At the r2SCAN+D3(BJ)-ATM level, C₆H₈N₂O₂ (No. 14) shows a unit cell volume of 306.6 Å³ and a number of formula units Z of 2.
At the PET-OMat-S (machine-learned potential) level, iron monoboride (No. 63) shows a unit cell volume of 63.74 Å³ and a number of atoms in the cell of 8.